Sr2Pt3InSn4 (P-4m2) / DFT-r2SCAN / ratio of absorption cross-section to particle volume for a small sphere suspended in water at wavelengths of 400 to 700 nm: 23 μm²/μm³ / ratio of absorption cross-section to particle volume for a small sphere suspended in water at wavelengths of 700 to 1350 nm: 7.3 μm²/μm³
BiMn2PtO8 (Cmmm) / r²SCAN+U / ratio of absorption cross-section to particle volume for a small sphere suspended in water at wavelengths of 400 to 700 nm: 9.4 μm²/μm³ / ratio of absorption cross-section to particle volume for a small sphere suspended in water at wavelengths of 700 to 1350 nm: 6.6 μm²/μm³
MgZrNiCu (F-43m) / DFT-r2SCAN / ratio of absorption cross-section to particle volume for a small sphere suspended in water at wavelengths of 400 to 700 nm: 17 μm²/μm³ / ratio of absorption cross-section to particle volume for a small sphere suspended in water at wavelengths of 700 to 1350 nm: 8.7 μm²/μm³
Ta8W2Ru (C2/m) / DFT-r2SCAN / ratio of absorption cross-section to particle volume for a small sphere suspended in water at wavelengths of 400 to 700 nm: 12 μm²/μm³ / ratio of absorption cross-section to particle volume for a small sphere suspended in water at wavelengths of 700 to 1350 nm: 4.2 μm²/μm³